With PBEsol, we obtain for tetragonal Au2Ti [#139] ((110) in-plane biaxial strain of +1.5%, no out-of-plane cell relaxation) a mean NN distance of 2.805 Å, a shortest Ti–X distance (X in the first shell) of 2.805 Å and a maximum first-shell bond length around titanium of 2.896 Å. Calculations on hexagonal AsBaPd [#187] (at the lattice parameters of LiBaAs) with PBEsol yield a mean NN distance of 2.869 Å and an average of the 3 shortest interatomic distances from the Pd site of 2.587 Å. With r2SCAN, we obtain for orthorhombic NbSn2 [#70] ((001) in-plane biaxial strain of +1.6%, no out-of-plane cell relaxation) a mean NN distance of 2.921 Å, a shortest Sn–X distance (X in the first shell) of 2.885 Å and a maximum first-shell bond length around tin of 3.715 Å.